PBE run on Al1 Bi1 Li1 O6 Ta1 [P4mm] finished: unit cell volume (10 atoms) = 121.0 Å³, volume per atom = 12.10 Å³
MACE-MPA-0 (machine-learned potential) run on Ag7 In1 O4 [R-3m] (remark: doubtful: it relaxed to a cell whose proportions differ from the given one's by over 8%) finished: unit cell volume (hexagonal axes) = 688.7 Å³, number of atoms in the cell = 36